Calculated properties

Ni4Zr3Si4 (Immm), temperature: 2600, phases: both | r2SCAN | crystal-to-liquid enthalpy change ΔH at 2600 K by ab initio MD 468 kJ/mol | crystal-to-liquid volume change at 2600 K from ab initio molecular dynamics 8.5 % | AIMD melt density at 2600 K 5.50 g/cm^3 | average diffusion constant of atoms in the liquid at T = 2600 K by ab initio MD 6.2 10⁻⁵ cm²/s | liquid-phase Fermi-level density of states N(EF) at 2600 K from first-principles MD 0.67 per eV and atom | AIMD crystal volume at 2600 K 15.70 Å³ per atom